At the r2SCAN meta-GGA level, CaSnN2 (space group R-3m, #166) shows a net magnetic moment of 0.00 μB per formula unit.

According to r²SCAN+rVV10, USbSe4 (space group C2/m) has a magnetic moment per formula unit of 0.00 μB.

According to r²SCAN+U, NbMoO4 (space group Cmmm, #65) has a magnetic moment of 0.00 μB per formula unit.

According to r2SCAN meta-GGA, LiCuHfSe3 (space group Pnma, #62) has a total spin moment per formula unit of 0.00 μB.

According to r2SCAN meta-GGA, NaTcO3 (space group Pm-3m, #221) has a net moment per formula unit of 0.00 μB.

According to r2SCAN meta-GGA, Ru2CoNi (space group P3m1, #156) (remark: another spin order may be lower) has a total magnetic moment of 2.6 μB per formula unit.

According to r2SCAN meta-GGA, GdLiS2 (space group R-3m) (remark: other calculations of this phase find no net moment) has a net magnetic moment of 7.0 μB per formula unit.

At the r2SCAN meta-GGA level, V2Ru (space group I4/mmm, #139) shows a magnetic moment per formula unit of 0.00 μB.